GFN1-xTB (tight binding) predicts that NbPt7 [Fm-3m] (remark: without LO-TO splitting) has a highest phonon wavenumber at q = 0 (without LO–TO splitting) of 160 cm^-1.
r2SCAN predicts that Mg5Pd [P-62m] has a lattice constant a of 5.282 Å, a unit cell dimension c of 4.826 Å, a density of 3.246 g/cm^3 and an average nearest-neighbor distance of 2.931 Å.
PBEsol predicts that ordered IrSnSe<sub>0.5</sub>S<sub>0.5</sub> [Pc] (-1.2% biaxial strain in the (010) plane) has a CBM effective mass of 2.16 m0.
r2SCAN predicts that ZrVAl [Imma] has a theoretical E<sub>gap</sub> of 0.00 eV.